First-principles data

[PET-MAD-S 1.6+D3(BJ) (machine-learned potential)] trigonal CsKGeF₆ [P3m1, trigonal] (remark: doubtful: the cell and its end members may not have kept one structure): energy of mixing from K2GeF6 and Cs2GeF6 in the P-3 structure = 24.53 meV/atom